Calculated properties

According to SG4, orthorhombic CsRbMg4Hg4As6 in Fmmm has a volume of 26.0 Å3/atom.
At the r2SCAN+rVV10 level, monoclinic Ge3S5 in C2/m shows a volume of 24.0 Å3/atom.